| Crystal | Space group | System | Method | Remark | Result |
|---|---|---|---|---|---|
| potassium lead iodide (K2PbI4) | Cmmm | - | r2SCAN+rVV10 shifted to the HSE06 gap | - | static refractive index n(0) 1.96; ε_inf 3.83; n(589 nm) 2.05; birefringence in the long-wavelength limit 0.051; birefringence Δn at 589 nm 0.068; Abbe coefficient 14 |
| ordered Ba0.5Ca0.5PdAs | P-3m1 | - | r²SCAN | - | reflectance dip wavelength 510 nm; minimum reflectance of the dip 29 % |
| amorphous Ta81Bi12Zr7 oxide | - | - | r2SCAN+rVV10 | a learned potential made the glass | mass density 7.634 g/cm^3; E 86.715 GPa; mean cation coordination number 5.817; mean bond length 2.020 Å; formation energy per atom -2.914 eV/atom |
| MgAl2TeSe3 | P1 | - | r2SCAN+rVV10 shifted to the HSE06 gap | - | RI at 589 nm (vibration direction 28° from b) 2.46; 589 nm index of refraction with vibration direction approximately normal to (100) 2.46; principal refractive index at 589 nm (axis inclined 53° to c) 2.49 |
| Ag2CdSnSe2S2 | C2 | - | r2SCAN+rVV10 and r2SCAN | - | Tr(ε∞)/3 7.97 |
| Li2PbGeSe4 | I-42m | (100) slab, 3.4 Å thick film | PBEsol | - | valence band maximum below the vacuum level 5.6 eV |
| crystalline HfZr on amorphous ZrO2 with 4.5 O/nm² between them | - | - | r²SCAN | a learned potential made the glass | work function Φ of the detached electrode 3.829 eV; work of separation W_sep without relaxation 3.767 J m⁻² |
| pyrochlore bismuth stannate | Fd-3m | - | r2SCAN + spin-orbit coupling | - | valence-band spin-splitting energy 0.00 meV; valence-band spin-splitting coefficient α 0.00 eV Å; conduction band spin-splitting energy 0.00 meV; CB spin-splitting coefficient α 0.00 eV Å |
| intermetallic Ba2PtCu | P2_1/m | - | r²SCAN | - | mean Bader charge on barium atoms 1.13 e; mean Bader charge on platinum atoms -1.57 e; mean Bader charge on copper atoms -0.69 e |
| Sr2Rh4GaSb3 | P-4m2 | - | r²SCAN | - | mean atomic volume 21 Å3/atom |
| intermetallic NiCuAl | Imma | at a pressure of 1.5 GPa | MACE-MPA-0 (machine-learned potential) | - | mean atomic volume 13 Å3/atom |
| barium tungsten oxide (Ba3W2O9) | R-3c | - | strained cells' stresses (r2SCAN) | - | longitudinal elastic modulus (AMSET input) 111 GPa |
| Mn6O7F5 | P1 | - | r2SCAN+U | - | mean Bader charge on manganese atoms 1.93 e; mean Bader charge on oxygen atoms -1.11 e; mean Bader charge on fluorine atoms -0.77 e |
| MnPaGe2O8 | I-4m2 | - | r²SCAN | - | Curie temp. 80 K; MFA critical temperature Tc 112 K; TCW 112 K; magnon bandwidth 27 meV |
| Li6Co2OF11 | P1 | - | r2SCAN+U | - | E_hull 90 meV/atom; ρ 3.19 g/cm^3 |
| HgGaBr4 | P-1 | - | TASK | - | directional harmonic mean hole mass ⟨1/mh*⟩⁻¹ 1.800 m_0 |
| Li2TlTmCl6 | R-3 | - | HSE06 | 4f levels left out | calculated band gap 5.6 eV |
| Ba2OSe | P4/nmm | electrons | HSE06 + spin-orbit coupling | - | maximum PF/τ at 300 K 3.3 ×10¹⁰ W/(m K² s); maximum PF/τ at 600 K 8.9 ×10¹⁰ W/(m K² s); maximum PF/τ at 900 K 15 ×10¹⁰ W/(m K² s) |
| Ta2Nb3W3 | Immm | - | r²SCAN | - | per-atom electron population of the occupied Ta(5d) states 4.0; EF-referenced center of mass of the occupied Ta 5d partial DOS -1.87 eV; per-atom electron population of the occupied Nb(4d) states 4.3; EF-referenced center of mass of the occupied Nb 4d partial DOS -2.04 eV; per-atom electron population of the occupied W(5d) states 5.0; EF-referenced center of mass of the occupied W 5d partial DOS -1.96 eV |
| SrGe3S4 | Pm | - | r²SCAN | - | C44 31.8 GPa; C55 20.5 GPa; C66 41.3 GPa; C15 6.2 GPa; C25 -2.5 GPa; C35 3.1 GPa |
| scandium gallium oxide (Sc3Ga5O12) | Ia-3d | interstitial H atom (H(i)) | DD-RSH-CAM | - | (+/-) defect level above the top of the valence band 5.39 eV; (+/-) defect level below the bottom of the conduction band 1.36 eV |
| europium(II) chloride | Pnma | (100) slab, Cl-terminated, with Cl beneath, from the bulk band edges | HSE06 | - | surface electron affinity (EA) 3.1 eV |
| CuNiCrO4 | Imma | - | r2SCAN+U | - | Cu atomic magnetic moment μ(Cu) -0.67 μ_B; Ni atomic magnetic moment μ(Ni) 1.44 μ_B; Cr atomic magnetic moment μ(Cr) 2.20 μ_B |
| six-layer hexagonal barium ruthenate | - | - | r²SCAN | - | average phonon frequency 287 1/cm; Debye characteristic temperature from the first moment of the phonon spectrum 550 K; largest phonon DOS gap 26 1/cm; zero-point energy (ZPE) 53.3 meV/atom; isochoric specific heat capacity (298 K) 0.361 J g⁻¹ K⁻¹ |